IrIn2 (Fm-3m) by r2SCAN => lowest zone-centre optic mode frequency (negative when imaginary) 143.9 cm^-1, linear CTE α<sub>avg</sub> (300 K) 9.510 ppm/K, heat-capacity-weighted average of the mode Grüneisen parameters at 300 K 1.811, constant-pressure heat capacity at 300 K 74.79 J/(mol K), entropy at 298.15 K 124.23 J/(mol K)
CuGaSeS (I212121) by r2SCAN => vib. entropy (50 K) 15.2 J/(mol K), vib. entropy (100 K) 45.2 J/(mol K), vib. entropy (200 K) 95.6 J/(mol K), vib. entropy (298 K) 130.8 J/(mol K), vib. entropy (600 K) 197.6 J/(mol K), vib. entropy (1000 K) 248.0 J/(mol K)